First-principles data

Q: What does r²SCAN+rVV10 give for Ba2RhCu (space group P63/mmc)?
A: The total magnetic moment is 0.00 μB per formula unit.

Q: What does r2SCAN meta-GGA give for Mn₇Ge (space group Fm-3m) (remark: another spin order may be lower)?
A: The net magnetic moment is 26.63 μB per formula unit.

Task: estimate the r²SCAN+U result for Cs₂NaPuF₆ (space group Fm-3m).
Answer: net magnetic moment 5.0 μB per formula unit

Task: estimate the r²SCAN+rVV10 result for FeThS₃ (space group Cmcm).
Answer: magnetic moment 0.00 μB per formula unit